Simulation summary

When ZrMo5 (C2/m) is calculated with DFT (r2SCAN), the energy above hull is 53 meV/atom, the cohesive energy is 5.65 eV/atom, the states at Fermi level is 0.49 per eV per atom, the unenhanced Sommerfeld coefficient is 6.90 mJ/(mol K²) and the density is 9.59 g/cm³. We ran DFT (r2SCAN) on Ti2AgGa3 (Imm2) and found that its energy above hull is 124 meV/atom, its cohesive energy is 3.76 eV/atom, its states at Fermi level is 0.33 per eV per atom, its unenhanced Sommerfeld coefficient is 4.68 mJ/(mol K²) and its density is 7.19 g/cm³. When Ni56Co29Si15 glass (at.%) is calculated with DFT (r2SCAN) (remark: a learned potential made the glass; some cells are partly ordered), the vibrational entropy at 300 K is 3.45 k_B per atom and the zero-point energy is 39.4 meV/atom. When HoVB4 (Pbam) is calculated with DFT (r2SCAN), the energy above hull is 0.0 meV/atom, the states at Fermi level is 0.17 per eV per atom, the unenhanced Sommerfeld coefficient is 2.34 mJ/(mol K²) and the density is 7.26 g/cm³. We ran DFT (r2SCAN) on W4Rh5Cu (Pmmm) and found that its energy above hull is 72 meV/atom, its cohesive energy is 6.42 eV/atom, its states at Fermi level is 0.60 per eV per atom, its unenhanced Sommerfeld coefficient is 14.2 mJ/(mol K²), its density is 15.26 g/cm³ and its formation energy with spin-orbit coupling is -0.114 eV/atom. We ran DFT (r2SCAN) on Ca4Ir2Zn3 (C2/m) and found that its energy above hull is 50 meV/atom, its cohesive energy is 3.38 eV/atom, its states at Fermi level is 0.45 per eV per atom, its unenhanced Sommerfeld coefficient is 9.54 mJ/(mol K²), its density is 5.87 g/cm³ and its formation energy with spin-orbit coupling is -0.367 eV/atom. We ran PBEsol+DMFT on CoIrSb2O8 (P-1) (-0.75% biaxial strain in the (010) plane) and found that its electronic heat capacity coefficient γ is 15.95 mJ/(mol K²). We ran r2SCAN+rVV10 on In(SeO3)Cl (Pbca) and found that its isochoric heat capacity (50 K) is 29.4 J/(mol K), its isochoric heat capacity (100 K) is 64.2 J/(mol K), its isochoric heat capacity (200 K) is 101.4 J/(mol K), its isochoric heat capacity (298 K) is 120.0 J/(mol K), its isochoric heat capacity (600 K) is 139.8 J/(mol K) and its isochoric heat capacity (1000 K) is 145.8 J/(mol K). When Hf5Ga3B (P63/mcm) is calculated with DFT (r2SCAN), the energy above hull is 9 meV/atom, the cohesive energy is 5.78 eV/atom, the states at Fermi level is 0.53 per eV per atom, the unenhanced Sommerfeld coefficient is 11.16 mJ/(mol K²), the density is 11.6 g/cm³ and the formation energy with spin-orbit coupling is -0.614 eV/atom. When La6Ir3P (P2_1/m) is calculated with DFT (r2SCAN), the energy above hull is 40 meV/atom, the cohesive energy is 5.74 eV/atom, the states at Fermi level is 0.54 per eV per atom, the unenhanced Sommerfeld coefficient is 12.8 mJ/(mol K²), the density is 8.22 g/cm³ and the formation energy with spin-orbit coupling is -0.882 eV/atom. When Hf2NiAs (P2_1/m) is calculated with PBEsol+DMFT at 600 K with a fixed double counting, the magnetic ions' share of the states at the poorer edge of the gap by DMFT, taken as 0 if there is no gap or a wide band sets it is 0.00 % and the electronic heat capacity coefficient by DMFT is 6.48 mJ/(mol K²). We ran PBEsol+DMFT on TiCrP8 (C2) and found that its electronic heat capacity coefficient γ is 19.62 mJ/(mol K²). When Ti2GaN (P6_3/mmc) is calculated with r2SCAN, quasi-harmonic to first order, at constant pressure, with the electrons' part, if any, the heat capacity at constant pressure at 300 K by r2SCAN is 83.2 J/(mol K). We ran DFT (r2SCAN) on Y4P3Se (I4/mmm) and found that its energy above hull is 9 meV/atom, its cohesive energy is 5.62 eV/atom, its states at Fermi level is 0.20 per eV per atom, its unenhanced Sommerfeld coefficient is 3.84 mJ/(mol K²) and its density is 4.74 g/cm³. When Zr4IrCu (I422) is calculated with DFT (r2SCAN), the energy above hull is 20 meV/atom, the cohesive energy is 6.06 eV/atom, the states at Fermi level is 1.04 per eV per atom, the unenhanced Sommerfeld coefficient is 14.76 mJ/(mol K²), the density is 8.82 g/cm³ and the formation energy with spin-orbit coupling is -0.427 eV/atom. We ran DFT (r2SCAN) on In2Ga2AlAs5 (I-4m2) and found that its mean linear thermal expansion coefficient at 300 K is 4.975 10⁻⁶/K, its mean Grüneisen parameter at 300 K is 0.644, its heat capacity at constant pressure at 300 K is 232.7 J/(mol K) and its entropy at 298.15 K is 342.6 J/(mol K).